Pd2Nb (Immm, No. 71) by r2SCAN, Reuss's bound at 300 K → r2SCAN-calculated K_Reuss at 300 K 200.2 GPa
BaMg2Bi2 (P-3m1) by r2SCAN+rVV10, Reuss's bound at 300 K → r2SCAN-calculated K_Reuss at 300 K 35.1 GPa